Computed values

Q: What does DFT-r2SCAN give for LaRuGe (P4/nmm)?
A: The plasma frequency is 3.20 eV, the rms Fermi velocity is 3.23 ×10⁵ m/s, the resistivity times mean free path is 16.4 ×10⁻¹⁶ Ω m², the lowest plasma frequency is 3.03 eV, the highest plasma frequency is 3.50 eV and the resistivity times mean free path along best axis is 13.5 ×10⁻¹⁶ Ω m².

Q: What does r²SCAN shifted to the HSE06 gap give for LaTeF (P63/mmc)?
A: The refractive index at long wavelengths is 2.62, the electronic permittivity is 6.87, the refractive index at 589 nm is 2.91, the birefringence at long wavelengths is 0.173, the birefringence at 589 nm is 0.282 and the onset of direct absorption at 1 per μm is 1.73 eV.

Task: estimate the DFT-PBEsol result for Ca₃CuNi₂N₃ (Cccm, No. 66).
Answer: magnetic moment 0.00 μB/atom

Q: What does DFT-r2SCAN give for TiTaN (P4/mmm, No. 123)?
A: The mean Bader basin volume (Ti) is 9.3 Å³, the mean Bader basin volume (Ta) is 18.0 Å³ and the mean Bader basin volume (N) is 10.6 Å³.

Task: estimate the r²SCAN+SOC result for electrons in Al₂SiS (I-42d, No. 122).
Answer: highest power factor over relaxation time (300 K) 5.1 ×10¹⁰ W/(m K² s), highest power factor over relaxation time (600 K) 18 ×10¹⁰ W/(m K² s) and highest power factor over relaxation time (900 K) 35 ×10¹⁰ W/(m K² s)

Q: What does r²SCAN+rVV10 give for hexagonal ZrB₂(10-11) on top of ε-ZnO₂H₂(001) (remark: this method failed a lab check: work of separation)?
A: The work of separation is 1.78 J/m².

Q: What does PBE0 give for Eu (Im-3m, No. 229) (remark: in its own antiferromagnetic order)?
A: The magnetic moment is 0.00 μB/atom.

Task: estimate the DFT-r2SCAN result for Sr₂Pd₅Sb₂ (P4/mmm, No. 123).
Answer: states at the Fermi level 0.40 per eV per atom

Q: What does r²SCAN+rVV10 with HSE06 band edges give for a S vacancy defect in Ag₂HgGeTeS₃ (Cm, No. 8) (4b lattice site, (x, y, z) = (0.35, 0.28, 0.23), growth limit where this defect forms most easily) (remark: further charges may be stable)?
A: The formation energy with Fermi level at valence band top (charge +2) is 0.90 eV, the formation energy with Fermi level at valence band top (charge +1) is 1.41 eV and the formation energy with Fermi level at valence band top (charge 0) is 1.25 eV.

Q: What does mTASK give for monoclinic BaCO₃ (P2₁/m, No. 11) (under 4 GPa)?
A: The computed smallest direct gap is 6.928 eV.

Task: estimate the r²SCAN+SOC result for holes in Cd₃O₂S (Cc, No. 9) (remark: The undoped crystal's own electrons and holes change the coefficient by 10 μV/K or more up to 10¹⁹ per cm³ at 600 K and up to 10²⁰ at 900 K, and the second set's often at heavier doping and lower temperature too. Those values, of which some even have their sign reversed, hang on the gap, and on giving electrons and holes the same relaxation time. r2SCAN usually makes a gap too narrow. HSE06 gives these bands a gap of 1.14 eV).
Answer: Seebeck coefficient at 900 K (doping 1e+18 per cm³) -191 μV/K, Seebeck coefficient at 900 K (doping 1e+19 per cm³) 32 μV/K, Seebeck coefficient at 900 K (doping 1e+20 per cm³) 359 μV/K and Seebeck coefficient at 900 K (doping 1e+21 per cm³) 193 μV/K

Task: estimate the r²SCAN with HSE06 band edges result for S on the Cl site in Hg₂P₃Cl (C2/c, No. 15).
Answer: transition level above valence band (+1/-1) 0.69 eV and transition level below conduction band (+1/-1) 1.06 eV